Within r²SCANh, Sn3GeS4 (R3) is found to have a conventional cell volume (hexagonal axes, 24 atoms) of 636.7 Å³ and a volume per atom of 26.53 Å³.
Within HISS, PbSnTe2 (R3m) is found to have a unit cell volume (hexagonal axes, Z = 3) of 420.1 Å³.
Within PBEsol, Al₂ZnPt₃Zr₃ (Amm2, No. 38) is found to have a conventional cell volume (Z = 2) of 311.4 Å³.
ordered Mg₀.₅Zn₀.₅As₂ (F222, No. 22) was studied in r2SCAN, where its cell volume equals 545.8 Å³ and its number of atoms in the cell equals 24.
NiTbB₄ (I4/mmm, No. 139) was studied in r2SCAN, where its unit cell volume (Z = 8) equals 481.4 Å³.
Within r2SCAN, NaRuS2 (P-3m1) is found to have a unit cell volume of 70.96 Å³, a number of formula units Z of 1 and a volume per atom of 17.74 Å³.
3C-silicon carbide (F-43m, No. 216) was studied in PBE, where its conventional cell volume equals 84.55 Å³ and its number of atoms in the cell equals 8.
ThAuSn (P63mc) was studied in r2SCAN, where its conventional cell volume (Z = 2) equals 151.4 Å³.
Within r2SCAN, HfRbCsCl₆ (F-43m, No. 216) is found to have a volume of the unit cell of 1108 Å³, a number of formula units Z of 4 and a volume per atom of 30.79 Å³.
ordered W₀.₅Mo₀.₅SSe (Pm, No. 6) was studied in r²SCAN+D3(BJ), where its cell volume V (6 atoms) equals 114.9 Å³ and its volume per atom equals 19.15 Å³.
LuTaO4 (P2/c) was studied in PBE, where its conventional cell volume (Z = 2) equals 150.9 Å³ and its volume per atom equals 12.58 Å³.
Within PBEsol, Ir₃Ag (Pm-3m, No. 221) is found to have a cell volume of 58.48 Å³, a number of formula units Z of 1 and a volume per atom of 14.62 Å³.
GeTiO₄ (Cmmm, No. 65) was studied in PBEsol, where its unit cell volume equals 119.1 Å³ and its number of atoms in the cell equals 12.
Within r2SCAN, InCu₂Au (P4/mmm, No. 123) is found to have a cell volume (Z = 1) of 61.55 Å³.
Within LDA, Mo₂Ti₂Zr (I4/mmm, No. 139) is found to have a unit cell volume (Z = 2) of 162.7 Å³ and a volume per atom of 16.27 Å³.
Ca2Au6Sb (P-3m1) was studied in r2SCAN, where its unit cell volume equals 196.1 Å³, its number of formula units Z equals 1 and its volume per atom equals 21.79 Å³.
Fe₃Zr₂Si₄ (Cmce, No. 64) was studied in r2SCAN, where its volume of the unit cell equals 497.9 Å³, its number of atoms in the cell equals 36 and its volume per atom equals 13.83 Å³.
In₂Ba₃Ge₄ (C2/m, No. 12) was studied in r2SCAN, where its unit cell volume (18 atoms) equals 547.9 Å³.
NiFe₂B (I-4, No. 82) was studied in r2SCAN, where its unit cell volume (32 atoms) equals 308.9 Å³.
Within MACE-MPA-0 (machine-learned potential), PbSnHfNbO6 (F-43m) is found to have a unit cell volume of 562.0 Å³, a number of formula units Z of 4 and a volume per atom of 14.05 Å³.
Within SOGGA, Nb2WCN2 (Amm2) is found to have a volume of the unit cell (Z = 2) of 126.3 Å³.
Within HSEsol, Cs₃Sb₇ (Cm, No. 8) is found to have a volume of the conventional unit cell of 928.2 Å³, a number of atoms in the cell of 20 and a volume per atom of 46.41 Å³.
Within PBEsol, SnHfLaKO₆ (F-43m, No. 216) is found to have a cell volume V of 540.0 Å³ and a number of atoms in the cell of 40.
CuAl2-type iron digermanide was studied in r2SCAN, where its volume of the conventional unit cell (Z = 4) equals 172.0 Å³ and its volume per atom equals 14.33 Å³.
Ag2SnSeTe2 (Cmc21) was studied in HISS, where its cell volume V equals 756.0 Å³ and its number of formula units Z equals 4.
CoBaSiO₆ (P312, No. 149) was studied in HSE06 (remark: not the ground state), where its unit-cell volume (9 atoms) equals 115.0 Å³.
Within r2SCAN, Ti₂ZnBaN₄ (P4/nmm, No. 129) is found to have a volume of the unit cell (Z = 2) of 223.7 Å³.
MgHfN2 (I41/amd) was studied in PBEsol, where its cell volume (Z = 4) equals 175.7 Å³ and its volume per atom equals 10.98 Å³.
Ru₂NiPt (P4mm, No. 99) was studied in PBEsol, where its unit cell volume (4 atoms) equals 52.30 Å³ and its volume per atom equals 13.08 Å³.
Within PET-OMAD-S (machine-learned potential), ordered Hg₀.₅Zn₀.₅S₀.₅Se₀.₅ (R3m, No. 160) is found to have a unit cell volume (hexagonal axes) of 284.2 Å³ and a number of atoms in the cell of 12.
AlIrTaLi (F-43m, No. 216) was studied in PET-OMat-S (machine-learned potential), where its unit-cell volume equals 233.7 Å³ and its number of formula units Z equals 4.
Within r²SCAN+rVV10, AgK₃Br₄ (R3m, No. 160) is found to have a unit cell volume (hexagonal axes) of 816.2 Å³ and a number of atoms in the cell of 24.